Calculated properties

| Compound | Symmetry | Case | Method | Remark | Result |
|---|---|---|---|---|---|
| Rh₇Al | Fm-3m | - | DFT-PBEsol | - | density of states within about 0.4 eV of the Fermi level 0.987 states/eV per atom |
| InAl₅N₄P₂ | P3m1 | lattice parameters set to GaAl₅N₄P₂ values | DFT (LDA) | - | density of states within about 0.4 eV of the Fermi level 0.147 states/eV per atom |
| In2B4P3Sb3 | P3m1 | - | DFT-r2SCAN | - | density of states within about 0.4 eV of the Fermi level 0.169 states/eV per atom |
| HfZr₄NbN₆ | P3m1 | neutral Va_Zr (site 2 of 4), 36-atom host supercell | DFT-HSE06 | - | density of states within about 0.4 eV of the Fermi level 0.253 states/eV per atom |
| BaCuGe₃ | Fmm2 | - | BEEF-vdW | - | density of states within about 0.4 eV of the Fermi level 0.283 states/eV per atom |
| Y₃PtAl₃Si₂ | P-62m | neutral Va_Y, 27-atom host supercell | DFT-r2SCAN | - | density of states within about 0.4 eV of the Fermi level 0.314 states/eV per atom |
| dinickel nitride | Pbcn | - | DFT-HSE06 | - | density of states within about 0.4 eV of the Fermi level 0.441 states/eV per atom |
| MgZr₂Pt₄Zn | R-3m | R-3m chemical order, 100% hetero-pairs | DFT-r2SCAN | - | density of states within about 0.4 eV of the Fermi level 0.497 states/eV per atom |
| Y₂Pt₄Al₃Ge | P-4m2 | neutral Va_Y, 30-atom host supercell | DFT-HSE06 | - | density of states within about 0.4 eV of the Fermi level 0.358 states/eV per atom |
| PdNi₇ | P4/mmm | Pt_Ni (site 3 of 4), 3.57% Pt doping | DFT-PBEsol | - | density of states within about 0.4 eV of the Fermi level 1.503 states/eV per atom; spin polarisation near the Fermi level -61.69 %; net spin moment of the cell 18.39 μB; largest spin moment on one atom 0.733 μB |
| BaTeS | P2₁/m | - | rev-vdW-DF2 | - | density of states within about 0.4 eV of the Fermi level 0.158 states/eV per atom |
| Sc₄FeRh₃ | I4/mmm | neutral Va_Fe, 32-atom host supercell | DFT-PBEsol | - | density of states within about 0.4 eV of the Fermi level 0.473 states/eV per atom |
| Ni₂Co₃RuSi₄ | Pmm2 | - | DFT-PBEsol | - | density of states within about 0.4 eV of the Fermi level 0.613 states/eV per atom; energy relative to the P2/m order -10.98 meV/atom |
| A15 niobium-germanium | Pm-3n | Li_Ge, 12.5% Li doping | DFT-HSE06 | doubtful: the average over energy may be far from the value at the Fermi level itself, and can even change the other way | density of states within about 0.4 eV of the Fermi level 0.829 states/eV per atom |
| HfZrB | P2₁/m | P21/m chemical order, 54% hetero-pairs | optB88-vdW | - | density of states within about 0.4 eV of the Fermi level 0.644 states/eV per atom |
| Ti₂CrIr | P4/mmm | - | WC | - | density of states within about 0.4 eV of the Fermi level 0.829 states/eV per atom |
| Nb₂Zn₃Ga | R-3m | Zr_Nb, 1 out of 8 | HSEsol | - | density of states within about 0.4 eV of the Fermi level 0.349 states/eV per atom |
| Ti9MnGe7 | P3 | close pair | DFT-r2SCAN | - | density of states within about 0.4 eV of the Fermi level 0.611 states/eV per atom; spin polarisation near the Fermi level -0.60 %; net spin moment of the cell 4.51 μB; largest spin moment on one atom 3.602 μB; interaction energy of the pair (negative for attraction) 0.078 eV |
| zirconium disilicide | C2/c | Zn_Si (next to 2 Si and 6 Zr), 1 out of 20 | DFT-PBEsol | - | density of states within about 0.4 eV of the Fermi level 0.214 states/eV per atom |
| NbW₆Mo | Cmmm | Hf_W (site 2 of 3), 1 out of 24 | r²SCAN+rVV10 | - | density of states within about 0.4 eV of the Fermi level 0.402 states/eV per atom |
| TiRuPtAl | P4mm | Sc_Ti, 1 out of 8 | DFT-r2SCAN | - | density of states within about 0.4 eV of the Fermi level 0.440 states/eV per atom |
| copper palladium nitride | Pm-3m | P_N, 1 out of 7 | DFT-HSE06 | doubtful: the k-points may have missed a band edge, or a crossing of bands | density of states within about 0.4 eV of the Fermi level 0.060 states/eV per atom |
| Fe₂RuAl₃ | P4/mmm | - | rev-vdW-DF2 | - | density of states within about 0.4 eV of the Fermi level 1.013 states/eV per atom; spin polarisation near the Fermi level -41.73 %; largest spin moment on one atom 0.733 μB |
| SrNiCuZn | R3m | - | r²SCAN+rVV10 | - | density of states within about 0.4 eV of the Fermi level 0.477 states/eV per atom |
| SnGe11 | P1 | - | DFT-PBEsol | - | density of states within about 0.4 eV of the Fermi level 0.053 states/eV per atom |
| CuIn₂Bi₂ | C2/c | Ag_In, 1 out of 12 | SOGGA | - | density of states within about 0.4 eV of the Fermi level 0.406 states/eV per atom |
| SrLaRu₂Ge₂ | P4mm | neutral Ru_La, 24-atom host supercell | HISS | - | density of states within about 0.4 eV of the Fermi level 0.465 states/eV per atom |
| LuScNb₂Si₂ | Pmma | - | r²SCAN+SOC | - | density of states within about 0.4 eV of the Fermi level 0.723 states/eV per atom |
| Ni₂Fe₂Co₂Pd | Cm | R3m chemical order, 0% hetero-pairs | DFT-HSE06 | doubtful: the cells may be in different spin or electronic states, so their differences needn't come from the stated change | density of states within about 0.4 eV of the Fermi level 0.486 states/eV per atom; spin polarisation near the Fermi level -55.67 %; largest spin moment on one atom 3.231 μB |
| Hf₃Zr₂TaN₆ | P3m1 | O_N (site 5 of 6), 1 out of 24 | DFT-r2SCAN | - | density of states within about 0.4 eV of the Fermi level 0.275 states/eV per atom |
| Hf₃CrSe₈ | P-3m1 | - | r²SCAN+rVV10 | - | density of states within about 0.4 eV of the Fermi level 0.321 states/eV per atom; spin polarisation near the Fermi level 32.68 %; largest spin moment on one atom 3.014 μB |
| Ta₂VIr₃Rh₃Co₃ | P-1 | - | DFT-PBEsol | - | density of states within about 0.4 eV of the Fermi level 0.722 states/eV per atom; shear modulus (Hill average) 177.6 GPa; Young's modulus (Hill average) 445.8 GPa; highest zone-centre vibration of the computed cell 265.4 cm⁻¹; energy of mixing from VIrRhCo and TaIrRhCo in the Pmmm structure 12.17 meV/atom; Poisson's ratio (Hill average) 0.255 |